DFT results

[r2SCAN+rVV10] Tl2MnGaSe4 [I-4]: mean electron mass = 2.50 electron masses
[r2SCAN] trigonal SrRuTaO6 [P312]: energy above hull = 51 meV/atom, cohesive energy = 6.11 eV/atom, density = 6.08 g/cm³, formation energy with spin-orbit coupling = -2.429 eV/atom
[r2SCAN] TiRhSi [Pnma], neutral Rh vacancy, Rh-rich: unrelaxed formation energy = 3.35 eV, change of net moment = 0.0 μB
[r2SCAN+rVV10] monoclinic Rb3U2PuTe6 [C2/m]: hole mass (along b) = 26 m_e
[r2SCAN] hexagonal HfTiSn [P-62m]: reflectance (450 nm) = 45 %, reflectance (550 nm) = 41 %, reflectance (633 nm) = 56 %, reflectance (650 nm) = 58 %
[HSE06] triclinic C3H4KN3OS3 [P-1]: theoretical least direct gap = 3.15 eV, theoretical band gap with spin-orbit coupling = 3.15 eV
[r2SCAN] Mg4In3Ga3 [I-43d]: volume = 21.9 Å³ per atom
[r2SCAN] amorphous ZrO2 on Si (remark: a learned potential made the glass; this method failed its lab check): insulator density = 5.262 g/cm³, insulator's optical permittivity = 4.525
[HSE12s] monoclinic FeAs4 (110) [C2/m], 10.5 Å film: surface electron affinity = 4.76 eV
[r2SCAN] Li4YNp3Se8 [R-3m]: site moments (Np) = 3.73 μB
[r2SCAN+U] triclinic AgCu2IrCl8 [P-1]: states at Fermi level with spin-orbit coupling = 0.47 per eV per atom
[r2SCAN] tetragonal Mg2Pd2AgZn5 [P4/mbm]: energy of formation = -0.31 eV per atom